With HSE06, we obtain for BiGa(BO3)2 (R-3) a computed least direct gap of 5.69 eV, a computed band gap with spin-orbit coupling of 4.40 eV and a density of 6.21 g/cm³.